First-principles data

Calculations on LaGaC (C2/m) with r²SCAN yield an energy above hull of 0.0 meV/atom, a cohesive energy of 5.37 eV/atom, a states at Fermi level of 0.21 per eV per atom, an unenhanced Sommerfeld coefficient of 1.50 mJ/(mol K²) and a density of 5.97 g/cm³.
Calculations on ordered CdTe0.5Se0.5 (P-4m2) with PET-OMAD-S (machine-learned potential) yield a mean linear thermal expansion coefficient at 300 K of 5.082 10⁻⁶/K, a mean Grüneisen parameter at 300 K of 0.531, a heat capacity at constant pressure at 300 K of 48.58 J/(mol K) and an entropy at 298.15 K of 91.38 J/(mol K).
Calculations on SiO2 (silica) (C222_1) (at 6 GPa) with PET-OMAD-S (machine-learned potential) yield a lowest optical phonon at the zone centre (negative if imaginary) of 55.20 cm⁻¹, a mean linear thermal expansion coefficient at 300 K of 2.686 10⁻⁶/K, a mean Grüneisen parameter at 300 K of 0.189, a heat capacity at constant pressure at 300 K of 44.46 J/(mol K) and an entropy at 298.15 K of 43.62 J/(mol K). Experimentally, SiO2 (amorphous, fused silica) at ambient pressure has a linear thermal expansion coefficient of 0.55 10⁻⁶/K (mean). Experimentally, SiO2 (crII) at ambient pressure has a standard entropy of 41.46 J/(mol K) (298.15 K, crystalline, low-temperature phase). Experimentally, SiO2 (quartz, P3121) at ambient pressure has a Grüneisen parameter of 0.667. Experimentally, SiO2 (α-quartz, P3121) at ambient pressure has a heat capacity of 44 J/(mol K) (298 K).
With r²SCAN, we obtain for Hf3Zr6O (Cmc2_1) an energy above hull of 27 meV/atom, a cohesive energy of 6.20 eV/atom, a states at Fermi level of 0.54 per eV per atom, an unenhanced Sommerfeld coefficient of 12.7 mJ/(mol K²), a density of 8.66 g/cm³ and a formation energy with spin-orbit coupling of -0.598 eV/atom.
Calculations on BaZnGa2Al (I-4m2) with r²SCAN yield an energy above hull of 0.0 meV/atom, a cohesive energy of 2.98 eV/atom, a states at Fermi level of 0.34 per eV per atom, an unenhanced Sommerfeld coefficient of 4.00 mJ/(mol K²) and a density of 5.54 g/cm³.
With r²SCAN, we obtain for NdRu2P2 (I4/mmm) an energy above hull of 0.0 meV/atom, a states at Fermi level of 0.38 per eV per atom, an unenhanced Sommerfeld coefficient of 4.40 mJ/(mol K²) and a density of 8.03 g/cm³.
Calculations on ZrMnIr (Imma) with PBEsol+DMFT yield an electronic heat capacity coefficient γ of 24.606 mJ/(mol K²).
With r²SCAN, we obtain for YNi2Cu (R-3m) an energy above hull of 86 meV/atom, a cohesive energy of 4.56 eV/atom, a states at Fermi level of 0.47 per eV per atom, an unenhanced Sommerfeld coefficient of 4.44 mJ/(mol K²) and a density of 7.03 g/cm³.
With r²SCAN, we obtain for Ba3LaAl8 (R3m) an energy above hull of 58 meV/atom, a cohesive energy of 3.53 eV/atom, a states at Fermi level of 0.39 per eV per atom, an unenhanced Sommerfeld coefficient of 10.9 mJ/(mol K²) and a density of 4.30 g/cm³.
Calculations on Na3HgF7 (P1) with r2SCAN, harmonic yield a ratio of the lowest phonon gap's upper edge to its lower (1 if there is no gap) by r2SCAN of 1.03, a zero-point energy by r2SCAN of 39.5 meV per atom, a vibrational entropy at 298 K by r2SCAN of 341 J/(mol K) and a harmonic heat capacity per volume at 298 K by r2SCAN of 2.168 MJ/(m³·K).
With r²SCAN, we obtain for Ca2LaRhO6 (P2_1/c) an energy above hull of 109 meV/atom, a cohesive energy of 5.50 eV/atom, a states at Fermi level of 0.16 per eV per atom, an unenhanced Sommerfeld coefficient of 3.8 mJ/(mol K²) and a density of 5.11 g/cm³.
Calculations on Y4MgCo (F-43m) with r²SCAN yield an energy above hull of 19 meV/atom, a cohesive energy of 3.88 eV/atom, a states at Fermi level of 0.85 per eV per atom, an unenhanced Sommerfeld coefficient of 12.06 mJ/(mol K²) and a density of 4.58 g/cm³.
Calculations on Ca2Pt4Ga3 (Cmce) with r²SCAN yield an energy above hull of 6 meV/atom, a cohesive energy of 4.91 eV/atom, a states at Fermi level of 0.33 per eV per atom, an unenhanced Sommerfeld coefficient of 7.02 mJ/(mol K²), a density of 11.06 g/cm³ and a formation energy with spin-orbit coupling of -0.940 eV/atom.
With r²SCAN, we obtain for amorphous Ni64B36 (remark: a learned potential made the glass) a states at Fermi level of 0.44 per eV per atom and a bare Sommerfeld coefficient of 1.2 ×10⁻⁴ k_B/K per atom.
Calculations on the (110) surface of Ni2AuCu (P4mm) (3.8 Å film) with PBEsol+DMFT yield an electronic heat capacity coefficient γ of 44.36 mJ/(mol K²).
With r2SCAN, quasi-harmonic to first order, at constant pressure, with the electrons' part, if any, we obtain for V8O15 (P-1) a heat capacity at constant pressure at 300 K by r2SCAN of 451 J/(mol K).
Calculations on CaRuRhP2 (I-4m2) with r²SCAN yield an energy above hull of 19 meV/atom, a cohesive energy of 5.16 eV/atom, a states at Fermi level of 0.36 per eV per atom, an unenhanced Sommerfeld coefficient of 4.20 mJ/(mol K²) and a density of 6.44 g/cm³.
Calculations on CoCuIn3 (P3m1) (+1% biaxial strain in the (11-20) plane) with PBEsol+DMFT yield an electronic heat capacity coefficient γ of 6.685 mJ/(mol K²).
Calculations on TaCo2B4 (Immm) with r²SCAN yield an energy above hull of 13 meV/atom, a cohesive energy of 6.50 eV/atom, a states at Fermi level of 0.24 per eV per atom, an unenhanced Sommerfeld coefficient of 3.99 mJ/(mol K²), a density of 9.72 g/cm³ and a formation energy with spin-orbit coupling of -0.474 eV/atom.
Calculations on Sc2Pt5Al (Pbam) with r²SCAN yield an energy above hull of 3 meV/atom, a cohesive energy of 6.21 eV/atom, a states at Fermi level of 0.58 per eV per atom, an unenhanced Sommerfeld coefficient of 10.96 mJ/(mol K²), a density of 14.34 g/cm³ and a formation energy with spin-orbit coupling of -1.167 eV/atom.
Calculations on Zr6MnSn2 (P-62m) (at 8 GPa) with PBEsol+DMFT yield an electronic heat capacity coefficient γ of 26.649 mJ/(mol K²).
With r2SCAN+rVV10, we obtain for Ba2AuZrS5 (Cmc2_1) an energy above hull of 86 meV/atom, a cohesive energy of 4.99 eV/atom, a states at Fermi level of 0.16 per eV per atom, an unenhanced Sommerfeld coefficient of 3.33 mJ/(mol K²), a density of 5.33 g/cm³ and a formation energy with spin-orbit coupling of -1.698 eV/atom.
Calculations on Mo4Au3O12 (Im-3) with PBEsol+DMFT yield an electronic heat capacity coefficient γ of 18.64 mJ/(mol K²).
With r2SCAN+rVV10, we obtain for VF5 (P212121) a vibrational entropy (50 K) of 15.6 J/(mol K), a vibrational entropy (100 K) of 44.4 J/(mol K), a vibrational entropy (200 K) of 97.8 J/(mol K), a vibrational entropy (298 K) of 140.4 J/(mol K), a vibrational entropy (600 K) of 230.4 J/(mol K) and a vibrational entropy (1000 K) of 303.0 J/(mol K).
With r²SCAN, we obtain for Pd2PtAu3 (P-1) an energy above hull of 32 meV/atom, a cohesive energy of 4.08 eV/atom, a states at Fermi level of 0.58 per eV per atom, an unenhanced Sommerfeld coefficient of 8.16 mJ/(mol K²), a density of 17.04 g/cm³ and a formation energy with spin-orbit coupling of -0.068 eV/atom.
With PBEsol+DMFT, we obtain for Ta2WCo (Fm-3m) (on the lattice of Ta2WRu) an electronic heat capacity coefficient γ of 20.764 mJ/(mol K²).
With r²SCAN, we obtain for Mg3Ir4Sn (Pmmm) an energy above hull of 49 meV/atom, a cohesive energy of 4.98 eV/atom, a states at Fermi level of 0.28 per eV per atom, an unenhanced Sommerfeld coefficient of 5.20 mJ/(mol K²), a density of 13.08 g/cm³ and a formation energy with spin-orbit coupling of -0.343 eV/atom.
Calculations on ScHf2Sn (Cmcm) (element: Sc) with r2SCAN, harmonic yield a ratio of the lowest phonon gap's upper edge to its lower (1 if there is no gap) by r2SCAN of 1, a zero-point energy by r2SCAN of 24.4 meV per atom, a vibrational entropy at 298 K by r2SCAN of 152.8 J/(mol K), a mean frequency of Sc's vibrations by r2SCAN of 169 cm⁻¹, a mean force constant of Sc by r2SCAN of 78 N/m and a root-mean-square displacement of Sc along one axis at 0 K by r2SCAN of 0.0489 Å.
Calculations on SrAu4As2 (P4_2/mnm) with r²SCAN yield an energy above hull of 106 meV/atom, a cohesive energy of 3.39 eV/atom, a states at Fermi level of 0.28 per eV per atom, an unenhanced Sommerfeld coefficient of 4.62 mJ/(mol K²), a density of 11.72 g/cm³ and a formation energy with spin-orbit coupling of -0.354 eV/atom.
With r2SCAN+rVV10, we obtain for Lu2CAt2 (P-3m1) an isochoric heat capacity (50 K) of 59.5 J/(mol K), an isochoric heat capacity (100 K) of 89.5 J/(mol K), an isochoric heat capacity (200 K) of 110.0 J/(mol K), an isochoric heat capacity (298 K) of 117.0 J/(mol K), an isochoric heat capacity (600 K) of 122.5 J/(mol K) and an isochoric heat capacity (1000 K) of 124.0 J/(mol K).
With PBEsol+DMFT, we obtain for MoPt2Cu (110) (P4/mmm) (3.9 Å film) an electronic heat capacity coefficient γ of 11.772 mJ/(mol K²).
Calculations on La2InBi5 (Cmmm) with r2SCAN+rVV10 yield an energy above hull of 43 meV/atom, a cohesive energy of 3.61 eV/atom, a states at Fermi level of 0.53 per eV per atom, an unenhanced Sommerfeld coefficient of 10.00 mJ/(mol K²), a density of 9.88 g/cm³ and a formation energy with spin-orbit coupling of -0.635 eV/atom.